Calculated properties

Calculations on tetragonal SrNi4Au8 in I4/mmm with r2SCAN yield a Ni 3d electron count per atom (filled states) of 8.9, a nickel 3d band centre (filled states only, Fermi level at zero) of -1.58 eV, an Au 5d electron count per atom (filled states) of 9.8 and a gold 5d band centre (filled states only, Fermi level at zero) of -4.48 eV.
Calculations on ScRhF6 in R-3 with r2SCAN yield a calculated Eg^dir of 2.43 eV.